| Crystal | Space group | Case | Theory | Remark | Formation energy [eV/atom] | observed |
|---|---|---|---|---|---|---|
| YTiRu2 | P4/mmm | - | vdW-DF-cx | - | -0.5 | - |
| Li2SiTeO6 | R3 | - | DFT-r2SCAN | - | -2.0 | - |
| sulvanite (Cu3VS4) | - | - | PBE0 | - | -0.7 | - |
| Cd2SnSe3S | Cm | - | DFT-PBEsol | - | -0.5 | - |
| Li2AgTaSeS3 | P1 | - | DFT-PBEsol | - | -0.7 | - |
| Ca3Al3Ge2NbO14 | P321 | - | DFT-HSE06 | doubtful: it includes the strain energy of another functional's geometry | -2.8 | - |
| α-ThC2 | C2/c | - | OFR2 | - | -0.4 | formation enthalpy = -117 kJ/mol (α, monoclinic) |
| ZrAuZn4 | P6/mmm | - | DFT (LDA) | doubtful: it includes the strain energy of another functional's geometry | -0.3 | - |
| Rb3SrHg2Cl9 | P-3m1 | - | r2SCAN+rVV10 | - | -1.8 | - |
| Hf3TiS5Se3 | P3m1 | - | DFT-r2SCAN | doubtful: it includes the strain energy of another functional's geometry | -1.7 | - |
| Fe2PdAlC | P4/mmm | - | DFT-r2SCAN | doubtful | 0.0 | - |
| Ni4BeSi | P4/mmm | - | DFT-r2SCAN | - | -0.4 | - |
| V4Ga2CN | P-3m1 | - | DFT-r2SCAN | - | -0.7 | - |
| Rb2KRhH6 | Fm-3m | - | DFT-r2SCAN | - | -0.4 | - |
| Nb5Se2Sb2 | I4/m | substitutionally disordered alloy | DFT-r2SCAN | - | -0.6 | - |
| As2Te2S | C2/m | - | DFT (LDA) | doubtful: it includes the strain energy of another functional's geometry | 0.0 | - |
| MoW2C | Cmcm | - | DFT-PBEsol | - | 0.1 | - |
| C14H16N2 | P21/c | - | r2SCAN+rVV10 | - | -0.1 | - |
| Cr3Si-type V3Ge | - | - | DFT-PBE | - | -0.3 | formation enthalpy = -0.3659 eV/atom (cubic, 298 K) |
| CuMgO2 | P21/m | - | DFT-r2SCAN | - | -1.8 | - |
| TiN | - | - | r2SCAN+D3 | - | -2.0 | formation enthalpy = -338 kJ/mol, or -1.75 eV/atom (cubic, 298 K) |
| Au2HgSiSTeSe2 | Cm | - | PBEsol+D3 | doubtful: it includes the strain energy of another functional's geometry | -0.1 | - |
| CsPbNpTe3 | P21/m | - | r2SCAN+rVV10 | - | -1.1 | - |
| Sr4Sm4Ga3AlO16 | P1 | - | rev-vdW-DF2 | - | -3.0 | - |